DFT results

| Formula | Symmetry | Case | Functional | K_0 [GPa] |
|---|---|---|---|---|
| Pt2B | Pa-3 | - | r2SCAN | 259 |
| defect chalcopyrite zinc indium telluride | - | - | r2SCAN | 28 |
| Co2CrTi3(PO4)6 | R3 | - | r²SCAN+U | 145 |
| YLuSb | P4/nmm | lattice fixed to that of YScSb | r2SCAN | 88 |
| BaSiF6 (barium hexafluorosilicate) | R-3 | - | PET-MAD-S 1.6 (machine-learned potential) | 28 |
| La8As3Te4Se | R-3m | - | r²SCAN+rVV10 | 66 |
| CaNi6In6 | Immm | - | r2SCAN | 113 |
| CaYAuGa | P4mm | - | r2SCAN | 60 |